Nb11Ti (#71) by PET-OMat-S (machine-learned potential) => cell volume (Z = 2) 436.8 Å³
PbFCl-type yttrium oxychloride by GGA-PBE => unit-cell volume 103.2 Å³, number of formula units Z 2
Ga2Al3InSe5S (#8) by rev-vdW-DF2 => cell volume V (Z = 2) 605.8 Å³
NiTi2O5 (Cmcm) by r2SCAN+U => conventional cell volume 362.9 Å³, number of atoms in the cell 32
Al2Ba3P4 (#62) by HSEsol => unit cell volume (Z = 4) 952.9 Å³, volume per atom 26.47 Å³
antiperovskite K3OI by GGA-PBE => volume of the conventional unit cell 155.6 Å³, number of atoms in the cell 5
tellurium-I by RPBE+D3 => unit-cell volume 102.8 Å³, number of atoms in the cell 3
ordered Sn0.25Si0.75 (#10) by WC => volume of the unit cell 185.4 Å³, number of atoms in the cell 8, volume per atom 23.18 Å³